Calculated properties

DFT (r2SCAN) predicts that Ir5 Ti1 Y4 (P4/mmm) has a mean Bader basin volume (Y) of 13.6 Å³, a mean Bader basin volume (Ti) of 9.2 Å³ and a mean Bader basin volume (Ir) of 25.0 Å³.

r2SCAN+rVV10 predicts that CuMg2InSe4 (Cm) has an electron effective mass of 0.12 electron masses.

r2SCAN+rVV10 predicts that a film of AlB2-type YSi₂(112̄0) on InN(101̄0) has a shortest distance across of 1.76 Å and an interface dipole of -0.78 eV.

r2SCAN+U gives CuAl2O4 (Cm) an energy above hull of 66 meV/atom and a density of 4.58 g/cm³. As measured, CuAl2O4 (spinel, Fd-3m) has a density of 4.6 g/cm³ (X-ray density).